Within r2SCAN meta-GGA, Sr2CdWO6 (space group P21/c) is found to have a highest phonon frequency of 816 cm-1, a mean phonon frequency of 303 cm-1, a Debye temperature of the mean phonon frequency of 580 K, a widest phonon gap of 83 cm-1, a zero point energy of 56.3 meV/atom and an isochoric specific heat at 298 K of 0.357 J/(g K).

C12H32Br2NiO4S6 (space group P-1) was studied in r2SCAN+rVV10, where its quadrupole coupling size (Br) equals 34.5 MHz and its highest NQR line (Br) equals 18.4 MHz.

Within r2SCAN meta-GGA, C hopping between interstitial positions in rocksalt titanium mononitride is found to have a migration barrier (in all three dimensions) of 1.86 eV.

Within r2SCAN+rVV10, Y2ZrSb3 (space group I4/mmm) is found to have a nearest neighbours (Zr–Sb) of 2.94 Å and a nearest neighbours (Y–Sb) of 3.03 Å.

MgNiGeO4 (space group Imma) was studied in r2SCAN+U, where its hole mass (along a) equals 0.86 m_e and its hole mass (along b) equals 4.0 m_e.

Hf4Ga2BC (space group R3m) (superlattice with 1/1 periodicity) was studied in r2SCAN meta-GGA, where its volume equals 16.9 Å³/atom.

Within r2SCAN meta-GGA, Y4Ru3Zn (space group P4/mmm) is found to have an electrons per atom (filled shells, Y 4d) of 2.1, a band centre from the Fermi level (filled shells, Y 4d) of -1.96 eV, an electrons per atom (filled shells, Ru 4d) of 7.5, a band centre from the Fermi level (filled shells, Ru 4d) of -1.66 eV, an electrons per atom (filled shells, Zn 3d) of 9.9 and a band centre from the Fermi level (filled shells, Zn 3d) of -7.51 eV.

Cu2HgSiTe4(001)/strontium titanate (100) was studied in r2SCAN+rVV10, where its work of separation equals 0.65 J/m², its shortest distance across equals 1.92 Å and its interface dipole equals 1.92 eV.

Within r2SCAN meta-GGA, the 237Np Mössbauer parameters of Rb2NaNpBr6 (space group P2_1/c) is found to have an isomer shift against NpAl2 (Np) of 29 mm/s.

TiRuCoGa (space group F-43m) was studied in r2SCAN meta-GGA, where its volume equals 13.0 Å³/atom.

SrAg2SiSe2S2 (space group C2) was studied in r2SCAN meta-GGA, where its distance to the next valence band equals 1.65 eV.

C26H48N2O4 (space group P-1) was studied in HSE06 hybrid DFT, where its calculated band gap equals 4.77 eV.

Ti10FeSb5 (space group I422) was studied in r2SCAN meta-GGA, where its states at Fermi level with spin-orbit coupling equals 0.74 per eV per atom.

double perovskite LiLa2MoO6 was studied in r2SCAN+U, where its magnetisation equals 0.092 T.

Within r2SCAN meta-GGA, triclinic bismuth orthoniobate is found to have a highest phonon frequency of 888 cm-1, a mean phonon frequency of 325 cm-1, a Debye temperature of the mean phonon frequency of 624 K, a widest phonon gap of 0 cm-1, a zero point energy of 60.5 meV/atom and an isochoric specific heat at 298 K of 0.324 J/(g K).

MgMnSe2 (space group R-3m) was studied in r2SCAN meta-GGA, where its volume equals 20.4 Å³/atom.

ScIr2Si (space group Cmcm) was studied in r2SCAN meta-GGA, where its formation energy equals -0.93 eV/atom.

Al2GeO4F2 (space group Pnma) (absolute temperature 600 K) was studied in r2SCAN meta-GGA, where its lattice thermal conductivity within one 100 nm grain (a) equals 6.6 W/(m K), its lattice thermal conductivity within one 100 nm grain (b) equals 6.8 W/(m K) and its lattice thermal conductivity within one 100 nm grain (c) equals 6.9 W/(m K).

Ba2RuInO6 (space group Fm-3m) was studied in HSEsol (remark: not the ground state), where its calculated band gap equals 2.28 eV.

Within r2SCAN+rVV10, Eu3Zn2Sb4 (space group C2/m) is found to have a shear modulus of 29 GPa and a Young's modulus of 71 GPa.

SrGeO3 (space group P212121) was studied in r2SCAN meta-GGA (remark: signs depend on the cell's orientation), where its Pockels coefficient (r63) equals 0.64 pm/V, its Pockels coefficient (r52) equals 0.54 pm/V and its Pockels coefficient (r41) equals 0.46 pm/V.

Within r2SCAN + SOC, free carriers (electrons) in ordered Sr0.5Ca0.5AlSiN3 (space group P1) is found to have a Seebeck coefficient at 300 K (doping 1e+18 per cm³) of -606 μV/K, a Seebeck coefficient at 300 K (doping 1e+19 per cm³) of -408 μV/K, a Seebeck coefficient at 300 K (doping 1e+20 per cm³) of -214 μV/K and a Seebeck coefficient at 300 K (doping 1e+21 per cm³) of -61 μV/K.

ZrNbCAs (space group P-3m1) was studied in r2SCAN meta-GGA, where its volume equals 15.3 Å³/atom.

Within r2SCAN meta-GGA, Sr2MnZrS5 (space group Cmc2_1) is found to have a bulk modulus of 44 GPa.

CdO (space group F-43m) (temperature: 300) was studied in Boltzmann equation in PET-MAD, on a structure that the potential relaxed and DFT didn't, where its share of the lattice thermal conductivity that is tunnelling between modes at 300 K by the Boltzmann equation in a learned potential equals 1.86 %, its share of the heat-carrying phonons' scattering that is by four-phonon collisions at 300 K by the Boltzmann equation in a learned potential equals 18.9 %, its free path beyond which half of the heat is carried at 300 K by the Boltzmann equation in a learned potential equals 29.4 nm, its lattice thermal conductivity along a at 300 K by the Boltzmann equation in a learned potential equals 14.45 W/(m K), its lattice thermal conductivity along b at 300 K by the Boltzmann equation in a learned potential equals 14.45 W/(m K) and its lattice thermal conductivity along c at 300 K by the Boltzmann equation in a learned potential equals 14.45 W/(m K).

FePdPtAu5 (space group Pmm2) was studied in PBEsol+DMFT (remark: not the ground state), where its largest lasting moment of a d shell in the paramagnet equals 2.812 μB and its largest instantaneous moment of a d shell equals 2.890 μB.

Within r2SCAN meta-GGA, the (0001) surface of HfTiAs2 (space group P63mc) (ending in half a plane of Ti over As) is found to have a work function of 2.74 eV.

Within DFT (PBEsol), a neutral monovacancy (site 2 of 2) in germanium (space group P4_2/mnm) (48-atom simulation cell) is found to have a calculated gap between filled and empty levels of 0.000 eV.

calcium metavanadate (space group C2/m) was studied in r2SCAN meta-GGA, where its energy above hull equals 0.0 meV/atom, its cohesive energy equals 5.98 eV/atom and its density equals 3.10 g/cm³.

Ge7S2SeTe4 (space group R3m) (-0.8% equibiaxial strain in (0001)) was studied in SevenNet-l3i5 (machine-learned potential), where its volume equals 25.6 Å³/atom.

RbAlTe2 (space group I4/mcm) was studied in r2SCAN+rVV10 shifted to the HSE06 gap, where its refractive index at 589 nm (across c) equals 2.46 and its refractive index at 589 nm (along c) equals 2.70.

Within HSE06 hybrid DFT, In2Te2S (space group Cc) (temperature: 300) is found to have a lattice thermal conductivity in its best direction at 300 K by the Boltzmann equation in HSE06 of 3.17 W/(m K), a mean lattice thermal conductivity with one isotope of each element at 300 K by the Boltzmann equation in HSE06 of 2.41 W/(m K), a share of the heat-carrying phonons' scattering that is by four-phonon collisions at 300 K by the Boltzmann equation in HSE06 of 18.9 %, a free path beyond which half of the heat is carried at 300 K by the Boltzmann equation in HSE06 of 71.0 nm, a lattice thermal conductivity along a at 300 K by the Boltzmann equation in HSE06 of 2.50 W/(m K) and a lattice thermal conductivity along b at 300 K by the Boltzmann equation in HSE06 of 1.99 W/(m K).